Mg₂SnSiN₄ (I4̄, #82) by PBEsol -> volume of the unit cell 195.4 Å³, number of formula units Z 2